Computed values

- 3R-MoS2: r2SCAN+rVV10 isochoric heat capacity C_V at T = 50 K 6.9 J/(mol K), isochoric heat capacity C_V at T = 100 K 24.0 J/(mol K), isochoric heat capacity C_V at T = 200 K 51.3 J/(mol K), isochoric heat capacity C_V at T = 298 K 62.4 J/(mol K), isochoric heat capacity C_V at T = 600 K 71.4 J/(mol K), isochoric heat capacity C_V at T = 1000 K 73.5 J/(mol K); vs experiment: MoS2 (P63/mmc): heat capacity = 15.2 cal/(mol K) (298 K)
- Li2MnUTe4 in P2/m: r2SCAN+rVV10 energy above hull (E_hull) 48 meV/atom, energy of cohesion 3.77 eV per atom, total DOS at the Fermi energy 0.23 per eV per atom, unrenormalised electronic heat capacity coefficient 4.40 mJ/(mol K²), density 6.29 g/cm³, formation enthalpy with spin-orbit coupling -0.922 eV per atom
- TaVGe in I4/mmm: PBEsol+DMFT γ 4.188 mJ/(mol K²)
- bulk Ni3In7: r²SCAN volume change relative to the constituent elements -10.2 %, heat of formation -176 kJ/mol, decomposition energy (compound minus competing phases) -15 kJ/mol, Young's modulus E 129 GPa, bulk modulus 88 GPa, shear modulus 52 GPa
- CaPt3As in P4/nmm: r²SCAN energy above hull (E_hull) 18 meV/atom, energy of cohesion 5.20 eV per atom, total DOS at the Fermi energy 0.56 per eV per atom, unrenormalised electronic heat capacity coefficient 6.55 mJ/(mol K²), density 12.57 g/cm³, formation enthalpy with spin-orbit coupling -0.759 eV per atom
- TiMoBi in Cmcm: r2SCAN+rVV10 energy above hull (E_hull) 80 meV/atom, energy of cohesion 4.61 eV per atom, total DOS at the Fermi energy 0.94 per eV per atom, unrenormalised electronic heat capacity coefficient 6.63 mJ/(mol K²), density 9.24 g/cm³, formation enthalpy with spin-orbit coupling -0.098 eV per atom
- cubic Laves phase NbCr2, +0.5% biaxial strain in the (001) plane: PBEsol+DMFT γ 11.007 mJ/(mol K²)
- a-(ZrO2)0.627(HfO2)0.292(La2O3)0.081: r2SCAN+rVV10 (remark: a learned potential made the glass) lattice vibrational entropy at room temperature 2.43 k_B per atom, ZPE 65.5 meV/atom
- HfZrGe2 in P4/mmm: PET-OMAD-S (machine-learned potential) absolute entropy at 298.15 K 131.08 J/(mol K)
- α-MgPd3 in I4/mmm: r²SCAN vibrational entropy at 50 K 14.0 J/(mol K), vibrational entropy at 100 K 48.0 J/(mol K), vibrational entropy at 200 K 102.4 J/(mol K), vibrational entropy at 298 K 139.2 J/(mol K), vibrational entropy at 600 K 206.8 J/(mol K), vibrational entropy at 1000 K 257.6 J/(mol K)
- Pd2AsSe3 in C2/m: r²SCAN energy above hull (E_hull) 99 meV/atom, energy of cohesion 3.36 eV per atom, total DOS at the Fermi energy 0.36 per eV per atom, unrenormalised electronic heat capacity coefficient 5.04 mJ/(mol K²), density 7.31 g/cm³
- BeSnSb2 in I-42d: PET-OMAD-S (machine-learned potential) minimum optical phonon frequency ω_min at the Γ point (imaginary modes negative) 55.94 cm^-1, mean linear expansion coefficient α at room temperature 8.108 10⁻⁶/K, macroscopic Grüneisen parameter at room temperature 0.901, constant-pressure heat capacity (Cp) at room temperature 90.32 J/(mol K), absolute entropy at 298.15 K 141.92 J/(mol K)